ScInC (R-3m), in the ScInO lattice
functional: PBEsol
N(E) within ~0.2 eV of E_F: 0.469 states/eV per atom
polarization-averaged intraband plasma energy: 4.773 eV
ab-plane unscreened plasma frequency: 5.217 eV
bare c-axis plasma frequency ω_p,c: 3.730 eV
directionally averaged resistivity–mean free path product: 13.23 10⁻¹⁶ Ω m²
resistivity–mean free path product in the basal plane: 11.22 10⁻¹⁶ Ω m²

AlB2-type titanium diboride
functional: WC
N(E) within ~0.2 eV of E_F: 0.140 states/eV per atom

Hf5ScRh4 (P4/mmm)
functional: r2SCAN
N(E) within ~0.2 eV of E_F: 0.902 states/eV per atom

Sc2S(1 0 0) surface (P4/nmm), 10.8 Å thick film
functional: PBEsol
N(E) within ~0.2 eV of E_F: 0.855 states/eV per atom

In4GaN3As2 (R3m)
functional: N12
N(E) within ~0.2 eV of E_F: 0.183 states/eV per atom

Ti2S (P-3m1), in the Zr2S lattice
functional: r2SCAN+SOC
N(E) within ~0.2 eV of E_F: 0.623 states/eV per atom

WIr3Co2 (C2/m), under uniaxial strain of -2.25% in the [001] direction
functional: BEEF-vdW
N(E) within ~0.2 eV of E_F: 1.104 states/eV per atom
spin polarization ratio near the Fermi energy: -26.05 %
maximum site-projected spin moment: 1.212 μ_B

L12 CrPt3 (Pm-3m)
functional: r2SCAN
N(E) within ~0.2 eV of E_F: 1.185 states/eV per atom
average v_F: 3.496 10⁵ m/s
spin polarization ratio near the Fermi energy: 51.51 %
maximum site-projected spin moment: 3.151 μ_B
lab value: ordered moment 2.22 μB (for Cr, 300 K, ordered alloy)

YGa2 (Cmcm)
functional: BEEF-vdW
N(E) within ~0.2 eV of E_F: 0.518 states/eV per atom

ScHfRuCo (F-43m)
functional: r2SCAN+rVV10
N(E) within ~0.2 eV of E_F: 0.351 states/eV per atom
average v_F: 3.877 10⁵ m/s

BaAl3Si (I4mm)
functional: HSE06
N(E) within ~0.2 eV of E_F: 0.297 states/eV per atom

NbNi7 (P-6m2)
functional: PBEsol+SOC
N(E) within ~0.2 eV of E_F: 1.412 states/eV per atom

Sc2Ag2Cu2InSn (P-4m2)
functional: PBEsol
N(E) within ~0.2 eV of E_F: 0.237 states/eV per atom
isotropic shear modulus μ (Hill approximation): 34.97 GPa
E_Hill: 94.51 GPa
C11: 175.6 GPa
C12: 44.83 GPa
C13: 96.32 GPa

ZrTaSi (I4/mmm)
functional: HSE06
N(E) within ~0.2 eV of E_F: 0.345 states/eV per atom
isotropic shear modulus μ (Hill approximation): 76.93 GPa
E_Hill: 200.3 GPa
C11: 220.8 GPa
C12: 187.1 GPa
C13: 89.81 GPa

Co3Al2 (P4/mmm), biaxial ε_∥ = +1.5%, (001) plane
functional: PBEsol+SOC
N(E) within ~0.2 eV of E_F: 0.748 states/eV per atom
maximum site-projected spin moment: 1.775 μ_B
magnitude of the largest atomic orbital magnetic moment: 0.076 μ_B

Ni3Sn(1 0 0) surface (I4/mmm), 3.8 Å thick film
functional: HSE06
N(E) within ~0.2 eV of E_F: 0.543 states/eV per atom